When electron transport in Cu2CdGeSe2S2 (Fmm2) is calculated with r²SCAN + SOC (remark: The undoped crystal's own electrons and holes change the coefficient by 10 μV/K or more up to 10¹⁸ per cm³ at 600 K and up to 10¹⁹ at 900 K, and the second set's often at heavier doping and lower temperature too. Those values hang on the gap, and on giving electrons and holes the same relaxation time. r2SCAN usually makes a gap too narrow. HSE06 gives these bands a gap of 1.19 eV), the highest power factor over relaxation time (300 K) is 2.8 ×10¹⁰ W/(m K² s), the highest power factor over relaxation time (600 K) is 9.5 ×10¹⁰ W/(m K² s) and the highest power factor over relaxation time (900 K) is 19 ×10¹⁰ W/(m K² s).
We ran r²SCAN+rVV10 on Im-3m Cr(110) on F-43m SiC(110) and found that its shortest distance across is 2.15 Å and its interface dipole is -0.46 eV.
When B8O (Cm) is calculated with r²SCAN shifted to the HSE06 gap, the onset of direct absorption at 1 per μm is 3.69 eV, the computed onset above band gap is 0.54 eV, the onset of direct absorption at 10 per μm is 4.63 eV, the direct absorption at 589 nm is 0.00 per μm and the efficiency of an ideal solar cell 0.5 μm thick by direct absorption is 0.4 %.
We ran r2SCAN meta-GGA on ThP2 (Pnma) and found that its field gradient Vzz (Th) is 4.64 ×10²¹ V/m², its field gradient's asymmetry (Th) is 0.55, its quadrupole coupling size (Th) is 349 MHz and its highest NQR line (Th) is 99.4 MHz.